Task: estimate the r2SCAN+U result for Tl3UF8 (#139).
Answer: onset of opposite-spin states below the top of the valence band 0.92 eV and conduction band edge splitting ΔE_c between spin channels 0.74 eV

Q: What does r2SCAN+U give for Tl2InNpBr8 (#10)?
A: The onset of opposite-spin states below the top of the valence band is 0.67 eV and the conduction band edge splitting ΔE_c between spin channels is 0.08 eV.

Task: estimate the r²SCAN result for EuMgH4 (#36).
Answer: onset of opposite-spin states below the top of the valence band 2.38 eV and conduction band edge splitting ΔE_c between spin channels 0.34 eV

Task: estimate the r2SCAN+U+rVV10 result for ScCrO2Cl2 (#25).
Answer: onset of opposite-spin states below the top of the valence band 1.16 eV and conduction band edge splitting ΔE_c between spin channels 0.98 eV